Computed values

crystal & symmetry & theory & result \\
\hline
chromium heminitride (Cr$_{2}$N) & P$\bar{3}$1m, no. 162 & PBE0 & unit cell volume (Z = 3) 98.82 Å³; volume per atom 10.98 Å³ \\
ScAgCr$_{2}$O$_{8}$ & I$\bar{4}$m2, no. 119 & GGA-PBEsol & unit cell volume (24 atoms) 292.0 Å³; volume per atom 12.17 Å³ \\